formula; symmetry; case; functional; remark; peak relaxation-time-normalized power factor at 300 K [×10¹⁰ W/(m K² s)]; peak relaxation-time-normalized power factor at 600 K [×10¹⁰ W/(m K² s)]; peak relaxation-time-normalized power factor at 900 K [×10¹⁰ W/(m K² s)]
NdIrSi3; #107; holes; r²SCAN+SOC; The undoped crystal's own electrons and holes change the coefficient by 10 μV/K or more up to 10²¹ per cm³ at 300 K, up to 10²¹ at 600 K and up to 10²¹ at 900 K, and the second set's often at heavier doping and lower temperature too. Those values hang on the overlap, and on giving electrons and holes the same relaxation time. In the DFT code and without spin-orbit coupling, HSE06 gives these bands no gap; 0.50; 1.1; 1.7